Calculated properties

r2SCAN+rVV10 predicts that tetragonal GeTe4Tl2Zn (space group I-42m, #121) has an elastic constant (C11) of 42.5 GPa, an elastic constant (C12) of 20.6 GPa, an elastic constant (C13) of 17.7 GPa, an elastic constant (C33) of 67.7 GPa, an elastic constant (C44) of 17.0 GPa and an elastic constant (C66) of 14.9 GPa.

r2SCAN+rVV10 gives Ba3Pd2Sb4 (space group C2/m) an elastic constant (C44) of 17.4 GPa, an elastic constant (C55) of 22.4 GPa, an elastic constant (C66) of 18.0 GPa, an elastic constant (C15) of 0.1 GPa, an elastic constant (C25) of -7.4 GPa and an elastic constant (C35) of -6.1 GPa.

r2SCAN predicts that tetragonal ordered CaMg0.5Zn0.5 (space group P4/mmm, #123) has an elastic constant (C11) of 50.0 GPa, an elastic constant (C12) of 17.6 GPa, an elastic constant (C13) of 25.1 GPa, an elastic constant (C33) of 36.9 GPa, an elastic constant (C44) of 32.5 GPa and an elastic constant (C66) of 20.5 GPa.

r2SCAN gives DyNi4Au (space group F-43m) an elastic constant (C11) of 250 GPa, an elastic constant (C12) of 120 GPa and an elastic constant (C44) of 78.2 GPa.

r2SCAN+rVV10 predicts that TiIrSe4 (space group C2/m) has an elastic constant (C46) of -4.5 GPa.

r2SCAN+U predicts that triclinic AsNiO3 (space group P1, #1) has an elastic constant (C44) of 39.2 GPa, an elastic constant (C55) of 73.0 GPa, an elastic constant (C66) of 56.7 GPa, an elastic constant (C14) of 6.4 GPa, an elastic constant (C15) of 16.9 GPa and an elastic constant (C16) of -17.5 GPa.

r2SCAN gives rhombohedral Al8NbY3 (space group R3m, #160) an elastic constant (C11) of 201 GPa, an elastic constant (C12) of 44.7 GPa, an elastic constant (C13) of 49.8 GPa, an elastic constant (C33) of 189 GPa, an elastic constant (C44) of 84.0 GPa and an elastic constant (C14) of 6.8 GPa.

r2SCAN+rVV10 gives trigonal Bi2SY3 (space group P-3m1, #164) an elastic constant (C11) of 119 GPa, an elastic constant (C12) of 35.3 GPa, an elastic constant (C13) of 52.4 GPa, an elastic constant (C33) of 112 GPa, an elastic constant (C44) of 61.0 GPa and an elastic constant (C14) of 18.9 GPa.

r2SCAN predicts that orthorhombic Ca2Pd2Pt (space group Immm, #71) has an elastic constant (C11) of 182 GPa, an elastic constant (C12) of 94.8 GPa, an elastic constant (C13) of 35.3 GPa, an elastic constant (C22) of 165 GPa, an elastic constant (C23) of 49.2 GPa and an elastic constant (C33) of 120 GPa.

r2SCAN predicts that HfFe4Cu (space group F-43m) has an elastic constant (C11) of 231 GPa, an elastic constant (C12) of 114 GPa and an elastic constant (C44) of 98.1 GPa.

r2SCAN gives tetragonal Cu2F8Sr (space group I-4, #82) an elastic constant (C16) of -4.4 GPa.

r2SCAN predicts that monoclinic As3Mg2PSi2 (space group C2, #5) has an elastic constant (C11) of 110 GPa, an elastic constant (C12) of 54.3 GPa, an elastic constant (C13) of 35.3 GPa, an elastic constant (C22) of 112 GPa, an elastic constant (C23) of 50.0 GPa and an elastic constant (C33) of 124 GPa.

r2SCAN gives tetragonal Co3MoNi4 (space group I4/mmm, #139) an elastic constant (C11) of 294 GPa, an elastic constant (C12) of 215 GPa, an elastic constant (C13) of 159 GPa, an elastic constant (C33) of 350 GPa, an elastic constant (C44) of 142 GPa and an elastic constant (C66) of 162 GPa.

r2SCAN+rVV10 gives orthorhombic ordered BaTe0.8Se0.2 (space group Immm, #71) an elastic constant (C44) of 12.4 GPa, an elastic constant (C55) of 36.0 GPa and an elastic constant (C66) of 12.5 GPa.

r2SCAN+U predicts that FeVO3 (space group P21/c) has an elastic constant (C11) of 232 GPa, an elastic constant (C12) of 110 GPa, an elastic constant (C13) of 129 GPa, an elastic constant (C22) of 270 GPa, an elastic constant (C23) of 120 GPa and an elastic constant (C33) of 289 GPa.

r2SCAN+U predicts that triclinic F6MgO2V2 (space group P1, #1) has an elastic constant (C24) of -3.5 GPa, an elastic constant (C25) of -6.4 GPa, an elastic constant (C26) of -7.9 GPa, an elastic constant (C34) of -0.8 GPa, an elastic constant (C35) of -3.0 GPa and an elastic constant (C36) of 1.0 GPa.